When CdGe5Br12 (space group C2/m, No. 12) is calculated with r2SCAN+rVV10, the EFG V_zz (Cd) is 0.45 ×10²¹ V/m² and the Cd-site field-gradient asymmetry parameter is 0.02.